First-principles data

K2P3 (Fmmm), holes by r²SCAN + SOC (remark: The undoped crystal's own electrons and holes change the coefficient by 10 μV/K or more up to 10¹⁸ per cm³ at 900 K, and the second set's often at heavier doping and lower temperature too. Those values hang on the gap, and on giving electrons and holes the same relaxation time. r2SCAN usually makes a gap too narrow. HSE06 gives these bands a gap of 1.28 eV) -> thermopower at 900 K for a doping level of 1e+18 cm⁻³ 442 μV/K, thermopower at 900 K for a doping level of 1e+19 cm⁻³ 431 μV/K, thermopower at 900 K for a doping level of 1e+20 cm⁻³ 242 μV/K, thermopower at 900 K for a doping level of 1e+21 cm⁻³ 82 μV/K
Sc₄O₄Se₃ (Amm2), electron carriers by r²SCAN + SOC (remark: The undoped crystal's own electrons and holes change the coefficient by 10 μV/K or more up to 10¹⁸ per cm³ at 900 K, and the second set's often at heavier doping and lower temperature too. Those values hang on the gap, and on giving electrons and holes the same relaxation time. r2SCAN usually makes a gap too narrow. HSE06 gives these bands a gap of 1.39 eV) -> thermopower at 900 K for a doping level of 1e+18 cm⁻³ -478 μV/K, thermopower at 900 K for a doping level of 1e+19 cm⁻³ -429 μV/K, thermopower at 900 K for a doping level of 1e+20 cm⁻³ -234 μV/K, thermopower at 900 K for a doping level of 1e+21 cm⁻³ -57 μV/K
Sn₅Se₇ (C2/m), electron carriers by HSE06 + SOC -> thermopower at 900 K for a doping level of 1e+21 cm⁻³ -24 μV/K
NaCl₃ (Pnma), positive charge carriers (holes) by r²SCAN + SOC (remark: The holes are so heavy that they may hop rather than move in bands, which the calculation assumes) -> thermopower at 900 K for a doping level of 1e+18 cm⁻³ 875 μV/K, thermopower at 900 K for a doping level of 1e+19 cm⁻³ 677 μV/K, thermopower at 900 K for a doping level of 1e+20 cm⁻³ 478 μV/K, thermopower at 900 K for a doping level of 1e+21 cm⁻³ 282 μV/K
TiSnO4 (Cm), electrons by r²SCAN + SOC -> thermopower at 900 K for a doping level of 1e+18 cm⁻³ -702 μV/K, thermopower at 900 K for a doping level of 1e+19 cm⁻³ -504 μV/K, thermopower at 900 K for a doping level of 1e+20 cm⁻³ -309 μV/K, thermopower at 900 K for a doping level of 1e+21 cm⁻³ -133 μV/K
Sc₄Sr₃O₉ (R3), electron carriers by HSE06 + SOC -> thermopower at 900 K for a doping level of 1e+18 cm⁻³ -710 μV/K, thermopower at 900 K for a doping level of 1e+19 cm⁻³ -512 μV/K, thermopower at 900 K for a doping level of 1e+20 cm⁻³ -318 μV/K, thermopower at 900 K for a doping level of 1e+21 cm⁻³ -140 μV/K
Ca₃IrC₃N₃ (P6₃/m), positive charge carriers (holes) by r²SCAN + SOC (remark: The undoped crystal's own electrons and holes change the coefficient by 10 μV/K or more up to 10¹⁸ per cm³ at 600 K and up to 10¹⁹ at 900 K, and the second set's often at heavier doping and lower temperature too. Those values, of which some even have their sign reversed, hang on the gap, and on giving electrons and holes the same relaxation time. r2SCAN usually makes a gap too narrow. HSE06 gives these bands a gap of 1.43 eV) -> thermopower at 900 K for a doping level of 1e+18 cm⁻³ -301 μV/K, thermopower at 900 K for a doping level of 1e+19 cm⁻³ 476 μV/K, thermopower at 900 K for a doping level of 1e+20 cm⁻³ 417 μV/K, thermopower at 900 K for a doping level of 1e+21 cm⁻³ 216 μV/K
ordered In₀.₅Al₀.₅As (R3m), electron carriers by HSE06 + SOC -> thermopower at 900 K for a doping level of 1e+18 cm⁻³ -382 μV/K, thermopower at 900 K for a doping level of 1e+19 cm⁻³ -220 μV/K, thermopower at 900 K for a doping level of 1e+20 cm⁻³ -155 μV/K